First-principles data

| compound | symmetry | method | highest Γ-point phonon frequency without LO–TO splitting (HSE06) [cm⁻¹] | band strength A of the most intense infrared absorption with the HSE06 hybrid functional [km/mol per formula unit] | volume-normalized sum of all IR mode intensities calculated with HSE06 [km/mol per Å³] | HSE06-calculated ratio of the strongest infrared line's strength to the summed strength of all lines [%] | HSE06 frequency of the most intense IR mode [cm⁻¹] |
|---|---|---|---|---|---|---|---|
| Hf2ZrGeO8 | I-42m | HSE06 | 779 | 3615 | 89.63 | 31 | 569 |